First-principles data

CuGaMg in P4/nmm, #129 by r²SCAN => net moment 0.00 μB per atom
Ac₂LaMnO in P4/mmm, #123 by r²SCAN (remark: the magnetic order is undecided) => net moment 0.78 μB per atom
RuSn in P6/mmm, #191 by r²SCAN (remark: the magnetic order is undecided) => net moment 0.00 μB per atom
Na2Nb4O11 in P1 by r²SCAN => net moment 0.00 μB per atom
CsKP2S6 in C2 by r²SCAN+rVV10 => net moment 0.00 μB per atom
Ca₃NPb in Pnma, #62 by r²SCAN+rVV10 => net moment 0.00 μB per atom
BeBrF in Pnma, #62 by r²SCAN+rVV10 => net moment 0.00 μB per atom
CuKS₃Ti in C2/m, #12 by r²SCAN => net moment 0.00 μB per atom
Al₅CoY in P4/mmm, #123 by r²SCAN => net moment 0.00 μB per atom
In₄O₉Y₂ in P-3, #147 by r²SCAN => net moment 0.00 μB per atom
ClInTe in Pmmn, #59 by optB86b-vdW => net moment 0.00 μB per atom
YNiSn in P-62m by r²SCAN => net moment 0.00 μB per atom
Cu₂KSe₄Ta in Ama2, #40 by r²SCAN+rVV10 => net moment 0.00 μB per atom
Ag₂Se in P6₂22, #180 by r²SCAN => net moment 0.00 μB per atom
H2O in I41/amd by r²SCAN+rVV10 => net moment 0.00 μB per atom
Na₃S₄V in I-43m, #217 by GGA-PBE => net moment 0.00 μB per atom